DFT results

formula	symmetry	theory	remark	result
Ta6C5	C2/m	DFT (r2SCAN)	-	elastic constant C46 34.8 GPa
monoclinic La₄GeBiTe₂	P2/m	r2SCAN+rVV10	-	elastic constant C46 20.0 GPa
rhombohedral Ca₄Au₃Sn	R3̄m	DFT (r2SCAN)	-	elastic constant C11 86.9 GPa; elastic constant C12 38.0 GPa; elastic constant C13 29.2 GPa; elastic constant C33 86.9 GPa; elastic constant C44 25.9 GPa; elastic constant C14 -4.6 GPa
orthorhombic Ca₂FeAlO₅	Ima2	r2SCAN+U	-	elastic constant C44 68.9 GPa; elastic constant C55 68.5 GPa; elastic constant C66 81.0 GPa
orthorhombic ErMoC₂	Pnma	DFT (r2SCAN)	-	elastic constant C11 369 GPa; elastic constant C12 139 GPa; elastic constant C13 145 GPa; elastic constant C22 316 GPa; elastic constant C23 150 GPa; elastic constant C33 372 GPa
Mg2MnAsO6	P1	r2SCAN+U	-	elastic constant C44 92.1 GPa; elastic constant C55 108 GPa; elastic constant C66 110 GPa; elastic constant C14 -0.7 GPa; elastic constant C15 -11.8 GPa; elastic constant C16 21.0 GPa
triclinic CrPS₄	P1̄	r2SCAN+rVV10	-	elastic constant C45 0.8 GPa; elastic constant C46 0.3 GPa; elastic constant C56 -4.1 GPa
monoclinic Zr₂GaSi	P2₁/m	DFT (r2SCAN)	-	elastic constant C44 138 GPa; elastic constant C55 83.4 GPa; elastic constant C66 77.0 GPa; elastic constant C15 -26.9 GPa; elastic constant C25 17.2 GPa; elastic constant C35 -7.4 GPa
Ba3AsN	P63/mmc	r2SCAN+rVV10	elastically unstable	elastic constant C11 74.8 GPa; elastic constant C12 18.0 GPa; elastic constant C13 10.9 GPa; elastic constant C33 85.8 GPa; elastic constant C44 -7.6 GPa
monoclinic K₂LiBO₃	C2	DFT (r2SCAN)	-	elastic constant C46 -0.3 GPa
ZnSnP4O12	C2/c	DFT (r2SCAN)	-	elastic constant C44 23.3 GPa; elastic constant C55 37.7 GPa; elastic constant C66 26.4 GPa; elastic constant C15 -3.9 GPa; elastic constant C25 -9.3 GPa; elastic constant C35 3.2 GPa
monoclinic Ca₃Ag₄Zn₂	C2/m	DFT (r2SCAN)	-	elastic constant C11 69.5 GPa; elastic constant C12 47.0 GPa; elastic constant C13 33.7 GPa; elastic constant C22 88.8 GPa; elastic constant C23 44.3 GPa; elastic constant C33 71.6 GPa
monoclinic Ba₂InSbP	P2₁/m	r2SCAN+rVV10	-	elastic constant C11 47.5 GPa; elastic constant C12 18.9 GPa; elastic constant C13 20.5 GPa; elastic constant C22 60.5 GPa; elastic constant C23 21.7 GPa; elastic constant C33 43.1 GPa
orthorhombic Sr₂IrAuIn₄	Amm2	DFT (r2SCAN)	-	elastic constant C44 25.1 GPa; elastic constant C55 24.7 GPa; elastic constant C66 52.0 GPa
monoclinic NiInTiS₃	P2₁/m	DFT (r2SCAN)	-	elastic constant C46 9.6 GPa
monoclinic Pd₂CuAg₆	C2/m	DFT (r2SCAN)	-	elastic constant C44 54.0 GPa; elastic constant C55 30.7 GPa; elastic constant C66 52.6 GPa; elastic constant C15 16.3 GPa; elastic constant C25 1.5 GPa; elastic constant C35 -19.3 GPa
Fe3Si	Pm-3m	DFT (r2SCAN)	-	elastic constant C11 219 GPa; elastic constant C12 145 GPa; elastic constant C44 131 GPa
cubic Cu₃CrS₄	P4̄3m	DFT (r2SCAN)	-	elastic constant C11 86.7 GPa; elastic constant C12 24.7 GPa; elastic constant C44 18.6 GPa
cubic C₃H₃LiMnO₆	P2₁3	r2SCAN+U+rVV10 and HSE06	-	elastic constant C11 40.3 GPa; elastic constant C12 6.4 GPa; elastic constant C44 9.7 GPa
orthorhombic CrCo₅Al₆	Cmmm	DFT (r2SCAN)	-	elastic constant C44 147 GPa; elastic constant C55 149 GPa; elastic constant C66 78.9 GPa
orthorhombic CaCu(AsO₄)(OH)	P2₁2₁2₁	DFT (r2SCAN)	-	elastic constant C11 198 GPa; elastic constant C12 60.6 GPa; elastic constant C13 59.8 GPa; elastic constant C22 160 GPa; elastic constant C23 64.4 GPa; elastic constant C33 121 GPa
orthorhombic CaNb₂S₄	Pbcm	DFT (r2SCAN)	-	elastic constant C11 180 GPa; elastic constant C12 41.9 GPa; elastic constant C13 57.1 GPa; elastic constant C22 152 GPa; elastic constant C23 40.0 GPa; elastic constant C33 177 GPa
orthorhombic Ba₂Pd₂Al	Fdd2	DFT (r2SCAN)	-	elastic constant C44 17.3 GPa; elastic constant C55 9.7 GPa; elastic constant C66 22.2 GPa
InCr5S8	C2/m	DFT (r2SCAN)	-	elastic constant C11 106 GPa; elastic constant C12 30.7 GPa; elastic constant C13 38.6 GPa; elastic constant C22 153 GPa; elastic constant C23 37.1 GPa; elastic constant C33 103 GPa
tetragonal Ag₂AuSn	I4̄m2	DFT (r2SCAN)	-	elastic constant C11 117 GPa; elastic constant C12 67.4 GPa; elastic constant C13 94.2 GPa; elastic constant C33 119 GPa; elastic constant C44 36.2 GPa; elastic constant C66 10.9 GPa
monoclinic C₈H₉F₂N₃O₄	P2₁	r2SCAN+rVV10	-	elastic constant C44 9.0 GPa; elastic constant C55 15.0 GPa; elastic constant C66 8.2 GPa; elastic constant C15 -0.4 GPa; elastic constant C25 -1.7 GPa; elastic constant C35 -6.8 GPa
Ba2ScAs2	Ibam	r2SCAN+rVV10	-	elastic constant C11 52.4 GPa; elastic constant C12 34.5 GPa; elastic constant C13 31.2 GPa; elastic constant C22 74.7 GPa; elastic constant C23 21.0 GPa; elastic constant C33 81.3 GPa
tetragonal BaIr₂Sn₂	P4/nmm	DFT (r2SCAN)	-	elastic constant C11 150 GPa; elastic constant C12 81.8 GPa; elastic constant C13 85.2 GPa; elastic constant C33 141 GPa; elastic constant C44 41.5 GPa; elastic constant C66 35.7 GPa
tetragonal CrPd₃Pt₄	I4/mmm	DFT (r2SCAN)	-	elastic constant C11 291 GPa; elastic constant C12 196 GPa; elastic constant C13 182 GPa; elastic constant C33 276 GPa; elastic constant C44 85.1 GPa; elastic constant C66 112 GPa
tetragonal Tc₅Si₃	I4/mcm	DFT (r2SCAN)	-	elastic constant C11 461 GPa; elastic constant C12 240 GPa; elastic constant C13 177 GPa; elastic constant C33 434 GPa; elastic constant C44 102 GPa; elastic constant C66 111 GPa
rhombohedral BiSn₃Te₄	R3̄m	r2SCAN+rVV10	elastically unstable	elastic constant C11 60.9 GPa; elastic constant C12 48.3 GPa; elastic constant C13 38.1 GPa; elastic constant C33 58.9 GPa; elastic constant C44 25.4 GPa; elastic constant C14 -17.2 GPa
Ca2Pd6GeB	R-3m	DFT (r2SCAN)	-	elastic constant C11 176 GPa; elastic constant C12 72.7 GPa; elastic constant C13 96.8 GPa; elastic constant C33 164 GPa; elastic constant C44 37.0 GPa; elastic constant C14 -16.0 GPa